Computed values

With r2SCAN+rVV10, we obtain for RbLi3Np2S6 (space group C2/m) a m_e* of 11.00 mₑ.